r2SCAN meta-GGA gives a neutral La vacancy in rhombohedral La<sub>2</sub>Mg<sub>16</sub>Ag (R3m, rhombohedral) (Wyckoff position 3a at (0, 0, 0.34), La-rich limit) a formation energy before geometry optimization of 3.05 eV and a change in total magnetization of 0.0 μ_B.
r2SCAN meta-GGA gives a neutral N vacancy in Zn2SnGeN4 (I-4) (N-rich) a formation energy before geometry optimization of 2.02 eV.
r2SCAN meta-GGA gives a neutral Sr vacancy in Sr2GaSbO6 (I4/m) (Sr-rich) a formation energy before geometry optimization of 10.90 eV and a change in total magnetization of 0.0 μ_B.
r2SCAN meta-GGA gives a neutral O vacancy in Zn2TiO4 (P4322) (site 8d at 0.02 0.26 0.25, O-rich) a formation energy before geometry optimization of 5.44 eV and a change in total magnetization of 0.0 μ_B.
r2SCAN+rVV10 gives a neutral O vacancy in monoclinic B<sub>2</sub>S<sub>2</sub>O<sub>9</sub> (C2, monoclinic) (Wyckoff 4c, x = 0.17, y = 0.35, z = 0.58, oxygen-rich) a formation energy before geometry optimization of 2.13 eV and a change in total magnetization of 0.0 μ_B.
r2SCAN meta-GGA predicts that a neutral Cu vacancy in sulvanite-type Cu<sub>3</sub>NbS<sub>4</sub> (Cu-rich conditions) has a formation energy before geometry optimization of 1.33 eV.
r2SCAN meta-GGA predicts that a neutral Cu vacancy in orthorhombic Sc<sub>2</sub>Mg<sub>3</sub>Cu<sub>2</sub> (Cmmm, orthorhombic) (Cu-rich conditions) has a formation energy before geometry optimization of 1.34 eV and a change in total magnetization of 0.0 μ_B.
r2SCAN meta-GGA predicts that a neutral Zn vacancy in Zn9Ga2Al (P4/mmm) (site 2e at 0 0.5 0.5, Zn-rich) has a formation energy before geometry optimization of 0.25 eV.
r2SCAN meta-GGA predicts that a neutral O vacancy in rhombohedral Ca<sub>2</sub>Hf<sub>7</sub>O<sub>16</sub> (R-3, rhombohedral) (Wyckoff 6c, x = 0, y = 0, z = 0.43, oxygen-rich) has a formation energy before geometry optimization of 6.51 eV and a change in total magnetization of 0.0 μ_B.
r2SCAN meta-GGA gives a neutral O vacancy in orthorhombic PbZrO<sub>3</sub> (4e site (0, 0, 0.3), under O-rich conditions) a formation energy before geometry optimization of 5.56 eV and a change in total magnetization of 0.0 μ_B.
r2SCAN meta-GGA predicts that a neutral Sn vacancy in tetragonal Ba<sub>5</sub>Sn<sub>3</sub> (I4/mcm, tetragonal) (8h site at (0.39, 0.89, 0), Sn-rich conditions) has a formation energy before geometry optimization of 2.42 eV.
r2SCAN meta-GGA predicts that a neutral O vacancy in orthorhombic inverse perovskite Ca<sub>3</sub>GeO (Pnma, orthorhombic) (O-rich conditions) has a formation energy before geometry optimization of 7.40 eV and a change in total magnetization of 0.0 μ_B.
r2SCAN meta-GGA predicts that a neutral La vacancy in monoclinic CaLaPtGe<sub>2</sub> (C2/m, monoclinic) (La-rich conditions) has a formation energy before geometry optimization of 4.87 eV.
r2SCAN meta-GGA predicts that a neutral C vacancy in Y2B3C2 (Cmmm) (C-rich) has a formation energy before geometry optimization of 2.46 eV.
r2SCAN meta-GGA predicts that a neutral La vacancy in monoclinic LaTaO<sub>4</sub> (La-rich conditions) has a formation energy before geometry optimization of 16.04 eV and a change in total magnetization of 1 μ_B.
r2SCAN meta-GGA predicts that a neutral Y vacancy in monoclinic Y<sub>2</sub>O<sub>3</sub> (under Y-rich conditions, 4i site with fractional coordinates 0.14, 0, 0.49) has a formation energy before geometry optimization of 15.33 eV and a change in total magnetization of 1 μ_B.
r2SCAN+rVV10 gives a neutral Se vacancy in triclinic Sb<sub>8</sub>Se<sub>9</sub>S<sub>3</sub> (P-1, triclinic) (under Se-rich conditions, 2i site with fractional coordinates 0.02, 0.31, 0.79) a formation energy before geometry optimization of 2.28 eV and a change in total magnetization of 0.0 μ_B.
r2SCAN+rVV10 gives a neutral Al vacancy in In3AlAs4 (P-43m) (Al-rich) a formation energy before geometry optimization of 4.64 eV.
r2SCAN meta-GGA gives a neutral Fe vacancy in tetragonal Fe<sub>2</sub>MnAl (I4mm, tetragonal) (Fe-rich conditions) a formation energy before geometry optimization of 1.64 eV.
r2SCAN meta-GGA gives a neutral O vacancy in rhombohedral Sr<sub>4</sub>RhO<sub>6</sub> (R-3c, rhombohedral) (O-rich conditions) a formation energy before geometry optimization of 4.21 eV and a change in total magnetization of -2 μ_B.
r2SCAN+rVV10 gives a neutral Bi vacancy in cubic SrBi<sub>3</sub> (Pm-3m, cubic) (Bi-rich conditions) a formation energy before geometry optimization of 0.67 eV.
r2SCAN+rVV10 predicts that a neutral As vacancy in MgCdGe2As4 (I-4) (As-rich) has a formation energy before geometry optimization of 2.70 eV.
r2SCAN meta-GGA gives a neutral Si vacancy in petedunnite (CaZnSi<sub>2</sub>O<sub>6</sub>) (Si-rich conditions) a formation energy before geometry optimization of 15.41 eV and a change in total magnetization of 2 μ_B.
r2SCAN meta-GGA gives a neutral In vacancy in tetragonal Ca<sub>4</sub>In<sub>2</sub>N (I4<sub>1</sub>/amd, tetragonal) (In-rich conditions) a formation energy before geometry optimization of 2.40 eV.
r2SCAN meta-GGA predicts that a neutral Ca vacancy in cuprorivaite (CaCuSi<sub>4</sub>O<sub>10</sub>) (Ca-rich conditions) has a formation energy before geometry optimization of 10.72 eV and a change in total magnetization of -2 μ_B.
r2SCAN meta-GGA gives a neutral B vacancy in zircon-type TaBO<sub>4</sub> (B-rich conditions) a formation energy before geometry optimization of 12.29 eV and a change in total magnetization of 1 μ_B.
r2SCAN meta-GGA gives a neutral V_B center in perovskite-type Rh3ErB (B-rich) a formation energy before geometry optimization of 2.16 eV.
r2SCAN meta-GGA predicts that a neutral O vacancy in monoclinic Ba<sub>3</sub>Y<sub>2</sub>Cu<sub>2</sub>PtO<sub>10</sub> (C2/m, monoclinic) (8j site at (0.02, 0.28, 0.72), O-rich conditions) has a formation energy before geometry optimization of 3.76 eV and a change in total magnetization of 0.0 μ_B.
r2SCAN meta-GGA gives a neutral S vacancy in orthorhombic Ge<sub>4</sub>Se<sub>3</sub>S (Pmn2<sub>1</sub>, orthorhombic) (S-rich conditions) (remark: Another defect let the crystal relax to a form that is 28 meV per atom lower, so the crystal is unstable at 0 K, and these numbers are for the undistorted form) a formation energy before geometry optimization of 2.80 eV and a change in total magnetization of 0.0 μ_B.
r2SCAN meta-GGA predicts that a neutral Ag vacancy in chalcopyrite AgGaS<sub>2</sub> (Ag-rich conditions) has a formation energy before geometry optimization of 1.25 eV.
r2SCAN meta-GGA predicts that a neutral O vacancy in NaOsO3 (Pnma) (site 4c at 0.49 0.25 0.58, O-rich) has a formation energy before geometry optimization of 4.23 eV and a change in total magnetization of 0.0 μ_B.
r2SCAN+rVV10 gives a neutral Mo vacancy in Mo2SeS3 (P-6m2) (site 1b at 0 0 0.5, Mo-rich) a formation energy before geometry optimization of 6.20 eV and a change in total magnetization of 0.0 μ_B.